Crystal	Space group	Functional	Theoretical direct gap E_g,dir [eV]	expt.
Te	P3121	LDA	0.281	band gap = 0.33 eV (0 K)
monoclinic Ba2Ta2O7	C2/m, monoclinic	HSE06	5.760	-